First-principles data

| crystal | space group | system | functional | ΔE vs. the undeformed cell [meV/atom] | average of the two in-plane principal stresses (tension taken as positive) [GPa] |
|---|---|---|---|---|---|
| Sn2Ge3SSe4 | R3m, No. 160 | biaxial ε∥ = +2.4%, (10-10) plane | MACE-MPA-0 (machine-learned potential) | 3.359 | 0.887 |